triclinic La$_{2}$MgMoO$_{6}$ in P-1, triclinic was studied in r2SCAN+U, where its modulus of the magnesium nuclear quadrupole coupling e²Qq/h equals 2.90 MHz, its maximum magnesium nuclear quadrupole resonance (NQR) frequency equals 0.793 MHz, its V$_{zz}$(Mo) equals -10.3 ×10²¹ V/m², its asymmetry parameter of the electric field gradient at Mo equals 0.13, its modulus of the molybdenum nuclear quadrupole coupling e²Qq/h equals 5.50 MHz and its maximum molybdenum nuclear quadrupole resonance (NQR) frequency equals 1.64 MHz. Within r2SCAN+U+rVV10, Rb3CaCr2Br9 in P-3m1 is found to have an E$_{f}$ of -1.63 eV per atom. Within DFT-r2SCAN, tetragonal Eu$_{4}$F$_{10}$K in I4/m, tetragonal is found to have a mean Bader charge on potassium atoms of 0.89 e, a mean Bader charge on europium atoms of 1.87 e and a mean Bader charge on fluorine atoms of -0.84 e. Within DFT-PBEsol, beta1-trinickel silicide is found to have a bulk modulus B of 241 GPa. hexagonal Ga$_{3}$RuSc$_{3}$Si$_{2}$ in P-62m, hexagonal was studied in DFT-r2SCAN, where its ħω_p (intraband, unscreened) equals 2.53 eV, its smallest eigenvalue of the unscreened plasma frequency tensor equals 2.35 eV, its lowest plasmon frequency equals 15.78 eV, its absorptance averaged over the solar spectrum in the opaque limit equals 49 %, its visible light transmission (VLT) through a 10 nm film equals 22 % and its spectral extent of optical hyperbolicity equals 0.00 eV. LaIr2O6 in P-31m was studied in DFT-r2SCAN, where its shear modulus of elasticity equals 43.2 GPa, its Young's modulus E equals 118 GPa, its Poisson's ratio ν equals 0.37, its density equals 8.38 g/cm³, its bulk modulus equals 144 GPa and its elastic anisotropy (universal index) equals 0.77. Within DFT-r2SCAN, monoclinic Au$_{2}$Cu$_{5}$Pt$_{2}$ in C2/m, monoclinic is found to have an elastic constant C$_{11}$ of 209 GPa, an elastic constant C$_{12}$ of 165 GPa, an elastic constant C$_{13}$ of 163 GPa, an elastic constant C$_{22}$ of 237 GPa, an elastic constant C$_{23}$ of 160 GPa and an elastic constant C$_{33}$ of 223 GPa. Within r2SCAN+rVV10, tetragonal C$_{14}$H$_{4}$N$_{2}$O$_{8}$Zn$_{2}$ in P4$_{2}$/mnm, tetragonal is found to have a V$_{zz}$(Zn) of 5.40 ×10²¹ V/m², an asymmetry parameter of the electric field gradient at Zn of 0.97, a modulus of the zinc nuclear quadrupole coupling e²Qq/h of 15.9 MHz, a maximum zinc nuclear quadrupole resonance (NQR) frequency of 4.24 MHz, a V$_{zz}$(N) of -7.05 ×10²¹ V/m² and an asymmetry parameter of the electric field gradient at N of 0.28. Within r2SCAN + spin-orbit coupling, F6FrRu in R-3m is found to have a MAE/V of -0.35 MJ/m³ and a MAE of -0.34 meV per magnetic atom. Within r2SCAN+rVV10 with HSE06 band edges, an As vacancy in tetragonal cadmium diarsenide in I4$_{1}$22, tetragonal (growth conditions giving the lowest defect formation energy) is found to have a charge-state +1 formation energy (E$_{F}$ at the VB maximum) of 0.86 eV, a charge-state 0 formation energy (E$_{F}$ at the VB maximum) of 1.78 eV and a charge-state -1 formation energy (E$_{F}$ at the VB maximum) of 2.99 eV. Within DFT-PBEsol, rhombohedral AgCuF$_{6}$ in R-3, rhombohedral (+2.4% (11-20) biaxial strain) is found to have a lowest optical-branch frequency at the BZ center (negative for an imaginary mode) of 71.35 1/cm. triclinic NbTa$_{8}$Zr in P-1, triclinic was studied in LAK (remark: doubtful: it includes the strain energy of another functional's geometry), where its mixing energy relative to Ta$_{4}$Nb and Ta$_{4}$Zr in the I4/m structure equals 15.22 meV per atom. triclinic CN$_{4}$O$_{2}$Rb in P-1, triclinic was studied in a calculation of effective masses (r2SCAN on HSE06's structure, without spin-orbit coupling), where its m*$_{DOS}$,e equals 25.30 m_0, its valence-band DOS effective mass equals 12.30 m_0, its mean hole effective mass m$_{h}$* equals 17.26 m_0, its minimum energy separation to the next conduction band for states near the CBM equals 0.79 eV, its effective electron mass m$_{n}$* in the direction of lowest mass equals 45.67 m_0 and its energy separation between the CBM and the opposite-spin conduction band edge equals 0.00 eV. Ca2LaSe3 in Immm was studied in r2SCAN+rVV10, where its Re ε$_{r}$ at 633 nm wavelength equals 2.1 and its imaginary part of the dielectric constant at a wavelength of 633 nm equals 1.6. orthorhombic Ca$_{2}$O$_{4}$Pt in Pbam, orthorhombic (at a temperature of 300 K) was studied in DFT-r2SCAN, where its 50% thermal conductivity accumulation frequency at 100 nm grain size equals 122 1/cm and its 90% thermal conductivity accumulation frequency at 100 nm grain size equals 301 1/cm. Within MACE-MPA-0 (machine-learned potential), tetragonal In$_{2}$NOSc$_{4}$Zr$_{2}$ in I4/mmm, tetragonal is found to have a G$_{VRH}$ of 68.06 GPa, an E$_{VRH}$ of 167.1 GPa, a maximum zone-centre vibrational frequency of the computational cell of 427.3 1/cm, a mixing energy relative to Sc$_{2}$ZrInO and Sc$_{2}$ZrInN in the P4/mmm structure of -8.653 meV per atom, a polycrystalline Poisson's ratio ν (Hill average) of 0.228 and a longitudinal acoustic velocity (polycrystalline average) of 5.816 km s⁻¹. Within DFT-r2SCAN, tetragonal CuPt$_{5}$Rh$_{4}$ in P4/mmm, tetragonal is found to have an average interband contribution to Im(ε) in the 800–2500 nm range of 83. PtAl(100) on an InPO$_{4}$(011) substrate was studied in r2SCAN+rVV10 with HSE06 band edges (remark: this method failed a lab check: a barrier's change between two metals on one substrate), where its n-type SBH equals 1.41 eV and its p-type SBH equals 3.12 eV. N on Se's site in AgInTeSe in Cc (in the growth that favours it most) was studied in r2SCAN+rVV10 with HSE06 band edges, where its formation energy with the Fermi level at midgap equals 3.18 eV. trigonal Hf$_{3}$S$_{3}$Se$_{2}$Te in P3m1, trigonal (+2.25% (0001) biaxial strain) was studied in rVV10, where its lowest optical-branch frequency at the BZ center (negative for an imaginary mode) equals 17.93 1/cm. tetragonal CaGa$_{2}$IrPd in P4/nmm, tetragonal was studied in DFT-r2SCAN, where its Re ε$_{r}$ at 633 nm wavelength equals -9.0 and its imaginary part of the dielectric constant at a wavelength of 633 nm equals 18. Within DFT-r2SCAN, tetragonal Ba$_{2}$HfO$_{2}$S$_{2}$ in I4/mmm, tetragonal (at a temperature of 300 K) is found to have a cubic anharmonicity of the forces at classical thermal amplitudes as a percentage of the harmonic term of 15, a 4ph percentage of the scattering rate of heat-carrying modes of 24 and a percentage of lattice thermal conductivity from wave-like tunnelling of 7. CrTeSe in P21/m was studied in DFT-HSE06, where its calculated E$_{gap}$ equals 0.00 eV. Within DFT-r2SCAN, monoclinic C$_{3}$V$_{4}$W$_{2}$Zn$_{3}$ in C2/c, monoclinic is found to have a V 3d contribution to N(E$_{F}$) in states per eV per V atom of 0.81, a W 5d contribution to N(E$_{F}$) in states per eV per W atom of 0.53, a Zn 3d contribution to N(E$_{F}$) in states per eV per Zn atom of 0.020 and a C 2p contribution to N(E$_{F}$) in states per eV per C atom of 0.044. Within DFT-r2SCAN, Ni4CuAl2 in P21/m is found to have a n(Ni 3d) per atom summed over filled states of 8.9, a Ni 3d-band center vs. E$_{F}$ (occupied states) of -1.85 eV, a n(Cu 3d) per atom summed over filled states of 9.7, a Cu 3d-band center vs. E$_{F}$ (occupied states) of -3.44 eV, a n(Al 3p) per atom summed over filled states of 2.5 and an Al 3p-band center vs. E$_{F}$ (occupied states) of -4.16 eV. Y4Ru3Rh in Pmmm was studied in DFT-r2SCAN, where its bulk modulus B equals 119 GPa. Within DFT-HSE06, the (0001) face of trigonal lanthanum dioxymonocyanamide in P-3m1, trigonal (top layer O, then La, from the bulk band edges) is found to have a surface EA of 0.96 eV. Within r2SCAN+rVV10 with HSE06 band edges, InSe(0001) [P6$_{3}$/mmc]/K$_{2}$Pt(111) is found to have a valence band step from K$_{2}$Pt to InSe of -1.35 eV and a conduction band step from K$_{2}$Pt to InSe of -2.05 eV. rhombohedral C$_{2}$HfTa in R-3m, rhombohedral was studied in DFT-r2SCAN, where its imaginary part of the interband dielectric function at 3 eV equals 8.3 and its imaginary part of the interband dielectric function at 5 eV equals 11. Within r2SCAN+rVV10 with HSE06 band edges, interstitial Te in MgCdTe2 in Pmn21 (remark: further charges may be stable) is found to have a N$_{unpaired}$ (q = +1) of 1, a N$_{unpaired}$ (q = 0) of 0.00 and a N$_{unpaired}$ (q = -2) of 0.00. Within r2SCAN with HSE06 band edges, Zn on the Ag site in stannite-type silver zinc tin sulfide (growth conditions giving the lowest defect formation energy) (remark: further charges may be stable) is found to have a charge-state +1 formation energy (E$_{F}$ at the VB maximum) of -0.29 eV. monoclinic AlAsB$_{3}$Sb$_{3}$ in Pm, monoclinic was studied in DFT-r2SCAN, where its lowest optical-branch frequency at the BZ center (negative for an imaginary mode) equals 34.58 1/cm.